DFT results

| Crystal | Space group | Functional | Result |
|---|---|---|---|
| Ca6Sb5P | P31m | PET-OMat-S (machine-learned potential) | unit-cell volume (Z = 1) 379.5 Å³; volume per atom 31.62 Å³ |
| VCu3 | Pm-3m | optB88-vdW | unit-cell volume (4 atoms) 51.66 Å³ |
| AuSTl | Imma, No. 74 | r2SCAN+rVV10 | unit-cell volume (Z = 4) 331.4 Å³ |
| NiMo2Si2 | C2/m | PET-OMat-S (machine-learned potential) | unit-cell volume 269.2 Å³; number of atoms in the cell 20 |
| Mg2Si | Fm-3m | OFR2 | unit-cell volume (12 atoms) 250.4 Å³ |
| Ge6Ir7Sc4 | Im-3m, No. 229 | DFT (r2SCAN) | unit-cell volume 540.6 Å³; number of atoms in the cell 34 |
| Hg2PbSe2Te | Immm, No. 71 | PET-MAD-S 1.6 (machine-learned potential) | unit-cell volume (12 atoms) 332.4 Å³ |
| Ag2Cl9PbRb3 | P-3m1, No. 164 | r2SCAN+rVV10 | unit-cell volume 422.9 Å³; number of formula units Z 1; volume per atom 28.19 Å³ |
| Ag2InZn | I-4m2, No. 119 | DFT (r2SCAN) | unit-cell volume (Z = 2) 142.4 Å³; volume per atom 17.80 Å³ |
| Al3As2Sb | P3m1, No. 156 | DFT (PBE) | unit-cell volume (Z = 1) 154.2 Å³; volume per atom 25.70 Å³ |
| Ti2W2C3 | C2/m | DFT (r2SCAN) | unit-cell volume (Z = 2) 157.4 Å³; volume per atom 11.24 Å³ |
| SrY2Pt9 | R-3m | DFT (r2SCAN) | unit-cell volume (hexagonal axes, 36 atoms) 671.0 Å³ |
| IrLaP2Ru | I-4m2, No. 119 | PET-OMAD-S (machine-learned potential) | unit-cell volume (Z = 2) 170.6 Å³ |
| LiN2Nb | Pc, No. 7 | DFT (r2SCAN) | unit-cell volume 90.40 Å³; number of atoms in the cell 8; volume per atom 11.30 Å³ |
| 1T-hafnium diselenide | - | rev-vdW-DF2 | unit-cell volume 74.62 Å³; number of formula units Z 1 |
| Bi7Pd8RhY8 | F-43m, No. 216 | DFT (r2SCAN) | unit-cell volume 2359 Å³; number of formula units Z 4; volume per atom 24.57 Å³ |
| PdSrTl2 | Cmcm, No. 63 | DFT (PBE) | unit-cell volume 428.6 Å³; number of atoms in the cell 16 |
| Al16Ti7TcO40 | Fmm2 | DFT (r2SCAN) | unit-cell volume (Z = 4) 2614 Å³ |
| alpha-MgNa2Pb | - | DFT (PBEsol) | unit-cell volume (Z = 2) 225.2 Å³ |
| AlW3 | Immm, No. 71 | EAM (force field) | unit-cell volume (8 atoms) 132.0 Å³ |
| cadmium uranate | R-3m, No. 166 | r2SCAN+rVV10 | unit-cell volume (hexagonal axes) 224.1 Å³; number of formula units Z 3 |
| BiIn3S6 | P2_1/m, No. 11 | r2SCAN+rVV10 | unit-cell volume 462.0 Å³; number of atoms in the cell 20 |
| KBiSTe | P21/m | MACE-MPA-0 (machine-learned potential) | unit-cell volume (8 atoms) 260.0 Å³ |
| Co16MoNb15Sn16 | I-43m, No. 217 | DFT (r2SCAN) | unit-cell volume 1664 Å³; number of atoms in the cell 96; volume per atom 17.33 Å³ |
| Y2Ag2Zn3 | C2/m | DFT (r2SCAN) | unit-cell volume 276.8 Å³; number of atoms in the cell 14 |
| Ba2Cl6Ra | P-3m1, No. 164 | r2SCAN0 | unit-cell volume 302.7 Å³; number of atoms in the cell 9; volume per atom 33.63 Å³ |
| Ga2Se3TeTl2 | P3m1, No. 156 | PBE+D3(BJ) | unit-cell volume (8 atoms) 228.7 Å³ |
| Ag3Zn | Pm-3m, No. 221 | AM05 | unit-cell volume (4 atoms) 63.73 Å³; volume per atom 15.93 Å³ |
| MgIn4 | I4/m | DFT (r2SCAN) | unit-cell volume 248.0 Å³; number of atoms in the cell 10; volume per atom 24.80 Å³ |
| zirconium thallium carbide MAX phase | - | DFT (r2SCAN) | unit-cell volume (8 atoms) 148.4 Å³ |
| Au2BaSn2 | P2_1/m, No. 11 | BEEF-vdW | unit-cell volume 279.9 Å³; number of formula units Z 2 |
| Pb2Zr | Cmcm, No. 63 | SOGGA | unit-cell volume 291.6 Å³; number of atoms in the cell 12 |